First-principles data

[r2SCAN+rVV10] Na4CuSc2In3ZrS12 [P2/m]: total magnetic moment per atom = 0.00 Bohr magnetons per atom